| Compound | Space group | Theory | S_undoped(900 K) with DOS scattering [uV/K] |
|---|---|---|---|
| CdZnSi2P4 | I-4 | r2SCAN with spin–orbit coupling | -727 |